Calculated properties

According to HSE06 + spin-orbit coupling, conduction electrons in rosiaite-type calcium metaantimonate has a Seebeck coefficient at 900 K (doping 1e+18 per cm³) of -524 μV/K, a Seebeck coefficient at 900 K (doping 1e+19 per cm³) of -328 μV/K and a Seebeck coefficient at 900 K (doping 1e+20 per cm³) of -148 μV/K.
At the r2SCAN + spin-orbit coupling level, conduction electrons in Cs2MgH4 (I4/mmm, No. 139) shows a Seebeck coefficient at 900 K (doping 1e+18 per cm³) of -688 μV/K, a Seebeck coefficient at 900 K (doping 1e+19 per cm³) of -490 μV/K, a Seebeck coefficient at 900 K (doping 1e+20 per cm³) of -297 μV/K and a Seebeck coefficient at 900 K (doping 1e+21 per cm³) of -130 μV/K.
At the r2SCAN + spin-orbit coupling level, conduction electrons in ErSeI (Pmmn, No. 59) shows a Seebeck coefficient at 900 K (doping 1e+18 per cm³) of -759 μV/K, a Seebeck coefficient at 900 K (doping 1e+19 per cm³) of -561 μV/K, a Seebeck coefficient at 900 K (doping 1e+20 per cm³) of -364 μV/K and a Seebeck coefficient at 900 K (doping 1e+21 per cm³) of -178 μV/K.
At the r2SCAN + spin-orbit coupling level, p-type carriers in Ca3BiAs (Pmmn, No. 59) (remark: The undoped crystal's own electrons and holes change the coefficient by 10 μV/K or more up to 10¹⁹ per cm³ at 900 K, and the second set's often at heavier doping and lower temperature too. Those values, of which some even have their sign reversed, hang on the gap, and on giving electrons and holes the same relaxation time. r2SCAN usually makes a gap too narrow. HSE06 gives these bands a gap of 0.90 eV) shows a Seebeck coefficient at 900 K (doping 1e+19 per cm³) of 391 μV/K, a Seebeck coefficient at 900 K (doping 1e+20 per cm³) of 251 μV/K and a Seebeck coefficient at 900 K (doping 1e+21 per cm³) of 109 μV/K.
According to r2SCAN + spin-orbit coupling, p-type carriers in Mg4V2O9 (P-3c1, No. 165) has a Seebeck coefficient at 900 K (doping 1e+18 per cm³) of 842 μV/K, a Seebeck coefficient at 900 K (doping 1e+19 per cm³) of 644 μV/K, a Seebeck coefficient at 900 K (doping 1e+20 per cm³) of 446 μV/K and a Seebeck coefficient at 900 K (doping 1e+21 per cm³) of 246 μV/K.
At the r2SCAN + spin-orbit coupling level, conduction electrons in ZnGeAsP (I212121, No. 24) shows a Seebeck coefficient at 900 K (doping 1e+18 per cm³) of -665 μV/K, a Seebeck coefficient at 900 K (doping 1e+19 per cm³) of -474 μV/K, a Seebeck coefficient at 900 K (doping 1e+20 per cm³) of -285 μV/K and a Seebeck coefficient at 900 K (doping 1e+21 per cm³) of -128 μV/K.
At the r2SCAN + spin-orbit coupling level, conduction electrons in La2GeI2 (R-3m, No. 166) (remark: The undoped crystal's own electrons and holes change the coefficient by 10 μV/K or more up to 10¹⁹ per cm³ at 600 K and up to 10²⁰ at 900 K, and the second set's often at heavier doping and lower temperature too. Those values hang on the gap, and on giving electrons and holes the same relaxation time. r2SCAN usually makes a gap too narrow. HSE06 gives these bands a gap of 0.60 eV) shows a Seebeck coefficient at 900 K (doping 1e+18 per cm³) of -218 μV/K, a Seebeck coefficient at 900 K (doping 1e+19 per cm³) of -266 μV/K, a Seebeck coefficient at 900 K (doping 1e+20 per cm³) of -278 μV/K and a Seebeck coefficient at 900 K (doping 1e+21 per cm³) of -100 μV/K.
At the r2SCAN + spin-orbit coupling level, p-type carriers in Nb3B2 (P4/mbm, No. 127) (remark: The undoped crystal's own electrons and holes change the coefficient by 10 μV/K or more up to 10²¹ per cm³ at 300 K, up to 10²¹ at 600 K and up to 10²¹ at 900 K, and the second set's often at heavier doping and lower temperature too. Those values hang on the overlap, and on giving electrons and holes the same relaxation time. r2SCAN can close a real gap) shows a Seebeck coefficient at 900 K (doping 1e+18 per cm³) of 11 μV/K, a Seebeck coefficient at 900 K (doping 1e+19 per cm³) of 11 μV/K, a Seebeck coefficient at 900 K (doping 1e+20 per cm³) of 11 μV/K and a Seebeck coefficient at 900 K (doping 1e+21 per cm³) of 10 μV/K.
According to HSE06 + spin-orbit coupling, electrons in C6H6CaCl2N2O (Pc) has a Seebeck coefficient at 900 K (doping 1e+18 per cm³) of -719 μV/K, a Seebeck coefficient at 900 K (doping 1e+19 per cm³) of -521 μV/K, a Seebeck coefficient at 900 K (doping 1e+20 per cm³) of -322 μV/K and a Seebeck coefficient at 900 K (doping 1e+21 per cm³) of -125 μV/K.
At the HSE06 + spin-orbit coupling level, holes in Ti2InC (P63/mmc) shows a Seebeck coefficient at 900 K (doping 1e+18 per cm³) of 16 μV/K, a Seebeck coefficient at 900 K (doping 1e+19 per cm³) of 16 μV/K, a Seebeck coefficient at 900 K (doping 1e+20 per cm³) of 16 μV/K and a Seebeck coefficient at 900 K (doping 1e+21 per cm³) of 16 μV/K.
At the r2SCAN + spin-orbit coupling level, holes in NdPdAs (P63/mmc) (remark: The undoped crystal's own electrons and holes change the coefficient by 10 μV/K or more up to 10²⁰ per cm³ at 300 K, up to 10²¹ at 600 K and up to 10²¹ at 900 K, and the second set's often at heavier doping and lower temperature too. Those values, of which some even have their sign reversed, hang on the overlap, and on giving electrons and holes the same relaxation time. r2SCAN can close a real gap. In the DFT code and without spin-orbit coupling, HSE06 gives these bands no gap) shows a Seebeck coefficient at 900 K (doping 1e+18 per cm³) of -15 μV/K, a Seebeck coefficient at 900 K (doping 1e+19 per cm³) of -14 μV/K, a Seebeck coefficient at 900 K (doping 1e+20 per cm³) of -12 μV/K and a Seebeck coefficient at 900 K (doping 1e+21 per cm³) of 16 μV/K.
According to r2SCAN + spin-orbit coupling, conduction electrons in PbTa2V2O11 (R-3m, No. 166) has a Seebeck coefficient at 900 K (doping 1e+18 per cm³) of -730 μV/K, a Seebeck coefficient at 900 K (doping 1e+19 per cm³) of -532 μV/K, a Seebeck coefficient at 900 K (doping 1e+20 per cm³) of -338 μV/K and a Seebeck coefficient at 900 K (doping 1e+21 per cm³) of -165 μV/K.